NbSBr3 [C2, No. 5] by r²SCAN+rVV10 => cell volume V (20 atoms) 592.8 Å³
Zn3MgSe3Te [P3m1, No. 156] by DFT-r2SCAN => volume of the unit cell 200.5 Å³, number of formula units Z 1
berndtite (SnS2) [P-3m1, No. 164] by r²SCAN+D3(BJ) => volume of the unit cell 69.04 Å³, number of atoms in the cell 3
PbSiAs2 [P3m1] by DFT-PBEsol => cell volume (Z = 1) 107.2 Å³
Sn4InCu2Au [P-3m1, No. 164] by DFT-PBEsol => unit cell volume 173.0 Å³, number of atoms in the cell 8
Pd2Pt6Zr [Imm2] by DFT-r2SCAN => unit cell volume 280.9 Å³, number of formula units Z 2, volume per atom 15.61 Å³
Ni2YSi2 [P4/nmm, No. 129] by DFT-HSE06 => volume of the unit cell 146.1 Å³, number of atoms in the cell 10, volume per atom 14.61 Å³
rutile NbO2 by revPBE => volume of the unit cell (Z = 2) 72.85 Å³
LuAcNa2Te4 [P2/m, No. 10] by r²SCAN+SOC => volume of the unit cell (8 atoms) 271.8 Å³
MgAg2GeSe4 [Aem2] by DFT-PBEsol => unit cell volume (Z = 4) 816.0 Å³
HgCdMg3SeTe4 [Cm, No. 8] by DFT-r2SCAN => cell volume 659.3 Å³, number of formula units Z 2, volume per atom 32.97 Å³
ordered Hg0.75Zn0.25Te [I-42m, No. 121] by SevenNet-0 (machine-learned potential) => volume of the unit cell 558.1 Å³, number of atoms in the cell 16
zinc-blende GaAs [F-43m, No. 216] by DFT-r2SCAN => unit-cell volume 181.8 Å³, number of atoms in the cell 8, volume per atom 22.72 Å³
Zn2BaLi2O4 [C2/m, No. 12] by DFT-r2SCAN => volume of the unit cell 216.4 Å³, number of formula units Z 2, volume per atom 12.02 Å³
Co5Mg4Si3 [Amm2, No. 38] by DFT-r2SCAN => cell volume V 317.8 Å³, number of atoms in the cell 24
Sc2SiSe [R-3m, No. 166] by DFT-r2SCAN => volume of the unit cell (hexagonal axes) 247.8 Å³, number of formula units Z 3
ordered GeS0.5Te0.5 [P2_1/m, No. 11] by rVV10 => conventional cell volume (8 atoms) 208.3 Å³
ordered Ge0.75Si0.25 [P3m1, No. 156] by DFT-PBEsol => unit cell volume (4 atoms) 87.81 Å³
1T-HfS2 [P-3m1] by PET-MAD-S 1.6+D3(BJ) (machine-learned potential) => unit cell volume 67.10 Å³, number of atoms in the cell 3
Be2GeSiAsP3 [P1, No. 1] by DFT-HSE06 => volume of the conventional unit cell (8 atoms) 139.8 Å³
AlZnBTe4 [I-4, No. 82] by DFT (LDA) => volume of the unit cell 377.4 Å³, number of atoms in the cell 14, volume per atom 26.96 Å³
Ni2Cu3Al3 [P-62m] by DFT-PBEsol => cell volume V (Z = 1) 98.00 Å³
Pb2Sn2Zn2Ba3 [Cm, No. 8] by DFT-r2SCAN => unit cell volume 608.9 Å³, number of formula units Z 2
CdBeO2 [Pmc2_1, No. 26] by M06-SX (remark: doubtful: the cell isn't fully relaxed) => volume of the unit cell 84.01 Å³, number of formula units Z 2
NiPd3Ag [C2/c] by DFT-r2SCAN => unit cell volume 294.2 Å³, number of atoms in the cell 20
SnZr3HfO10 [R3m, No. 160] by SevenNet-0 (machine-learned potential) => unit-cell volume (hexagonal axes, 45 atoms) 510.1 Å³
La12Ru2Pt5 [C2/m] by DFT-r2SCAN => unit-cell volume (38 atoms) 1173 Å³, volume per atom 30.86 Å³
CaSr3SiGeO8 [C2, No. 5] by HISS => unit cell volume 417.5 Å³, number of formula units Z 2
Y4SnGeSe2 [P2/m] by PET-OMAD-S (machine-learned potential) => conventional cell volume 200.8 Å³, number of atoms in the cell 8
Al4In4Mn4Gd [I4/mmm, No. 139] by PBE+U => volume of the conventional unit cell 461.5 Å³, number of atoms in the cell 26, volume per atom 17.75 Å³
FeNaF3 [Cmcm, No. 63] by PET-OMat-S (machine-learned potential) => unit cell volume (Z = 4) 248.0 Å³
AlZn10La [I4_1/amd, No. 141] by DFT-r2SCAN => unit cell volume (48 atoms) 759.8 Å³